First-principles data

r2SCAN run on Mg2YCa (P4/mmm, No. 123) finished: G = 21.3 GPa, E = 53.0 GPa, Poisson's ratio (μ) = 0.24, density = 2.51 g/cm³, bulk modulus B = 34.4 GPa, universal elastic anisotropy (AU) = 2.4
r2SCAN run on AlZn4Ag3Sr2 (P-4m2, No. 115) finished: G = 15.7 GPa, E = 43.2 GPa, Poisson's ratio (μ) = 0.38, density = 6.10 g/cm³, bulk modulus B = 57.6 GPa, universal elastic anisotropy (AU) = 0.76
r2SCAN run on Rh5Sc3Si2 (P4/mbm, No. 127) finished: G = 85.3 GPa, E = 219 GPa, Poisson's ratio (μ) = 0.28, density = 7.52 g/cm³, bulk modulus B = 169 GPa, universal elastic anisotropy (AU) = 0.06
r2SCAN run on TiZr3Hf3N8 (R-3m, No. 166) finished: G = 175 GPa, E = 427 GPa, Poisson's ratio (μ) = 0.22, density = 8.88 g/cm³, bulk modulus B = 252 GPa, universal elastic anisotropy (AU) = 0.11
r2SCAN run on MnGeO (Imm2) finished: G = 31.5 GPa, E = 83.1 GPa, Poisson's ratio (μ) = 0.32, density = 5.58 g/cm³, bulk modulus B = 67.3 GPa, universal elastic anisotropy (AU) = 1.9
r2SCAN run on Hf2CaN3 (Fddd, No. 70) finished: G = 166 GPa, E = 395 GPa
r2SCAN run on AgBaSeF (P4/nmm, No. 129) finished: G = 24.1 GPa, E = 62.8 GPa, Poisson's ratio (μ) = 0.30, density = 6.33 g/cm³, bulk modulus B = 52.1 GPa, universal elastic anisotropy (AU) = 0.63
r2SCAN run on GaAu5Ca6 (Immm, No. 71) finished: G = 23.5 GPa, E = 61.6 GPa, Poisson's ratio (μ) = 0.31, density = 7.60 g/cm³, bulk modulus B = 53.8 GPa, universal elastic anisotropy (AU) = 0.12
r2SCAN run on CoRu2Al3 (P4/mmm) finished: G = 117 GPa, E = 293 GPa, Poisson's ratio (μ) = 0.25, density = 7.44 g/cm³, bulk modulus B = 198 GPa, universal elastic anisotropy (AU) = 0.21
r2SCAN run on L12 SnPt3 (Pm-3m, No. 221) finished: G = 64.3 GPa, E = 176 GPa, Poisson's ratio (μ) = 0.37, density = 17.9 g/cm³, bulk modulus B = 222 GPa, universal elastic anisotropy (AU) = 0.24
r2SCAN run on Y7La3 (C2/m, No. 12) finished: G = 20.3 GPa, E = 50.4 GPa, Poisson's ratio (μ) = 0.24, density = 4.99 g/cm³, bulk modulus B = 32.1 GPa, universal elastic anisotropy (AU) = 0.55
r2SCAN run on Ti4MnN5 (I4/mmm, No. 139) finished: G = 182 GPa, E = 446 GPa, Poisson's ratio (μ) = 0.22, density = 5.55 g/cm³, bulk modulus B = 268 GPa, universal elastic anisotropy (AU) = 0.05
r2SCAN run on Ti3NbIr2 (Cmmm) finished: G = 96 GPa, E = 251 GPa
r2SCAN run on ZnZrSi (Pnma, No. 62) finished: G = 85.7 GPa, E = 212 GPa, Poisson's ratio (μ) = 0.23, density = 6.28 g/cm³, bulk modulus B = 132 GPa, universal elastic anisotropy (AU) = 0.16
r2SCAN run on Sr2(HF)2(HF2)2(PF6)F (P4122) finished: G = 16.7 GPa, E = 43.4 GPa, Poisson's ratio (μ) = 0.30, density = 3.12 g/cm³, bulk modulus B = 35.6 GPa, universal elastic anisotropy (AU) = 0.12
r²SCAN+rVV10 run on In2Bi4S9 (P-3c1, No. 165) finished: G = 20.9 GPa, E = 57.2 GPa, Poisson's ratio (μ) = 0.37, density = 5.88 g/cm³, bulk modulus B = 72.8 GPa, universal elastic anisotropy (AU) = 0.17